Computed values

zinc-blende AlAs [F-43m], -2.4% biaxial strain in the (110) plane, other dimensions held
functional: HSE06@PBE
calculated minimum vertical band gap: 3.111 eV
observed: unstrained AlAs (zincblende, F-43m): smallest direct gap = 3.14 eV (300 K, transmission)

Cs2AgSbCl6 double perovskite [Fm-3m], +3.6% biaxial strain in the (111) plane, other dimensions held
functional: HSE06@PBE
calculated minimum vertical band gap: 3.270 eV

tetragonal GaPSe4 [I-4], (100) slab, d_slab = 6.0 Å
functional: GGA-PBE
calculated minimum vertical band gap: 1.622 eV

orthorhombic cesium peroxide (CsO) [Immm], +2.4% equibiaxial strain in (001), other strain components zero
functional: HSE06@PBE
calculated minimum vertical band gap: 3.305 eV